crystal	space group	case	theory	binding energy (positive if they attract) (H_i(+1) + H_i(+1) → H_i–H_i(+2)) [eV]	binding energy (positive if they attract) (H_i(-1) + H_i(+1) → H_i–H_i(0)) [eV]	binding energy (positive if they attract) (H_i(-1) + H_i(-1) → H_i–H_i(-2)) [eV]
HfO2	Pca21	interstitial H next to interstitial H	hybrid DFT (HSE06)	-0.11	0.34	0.31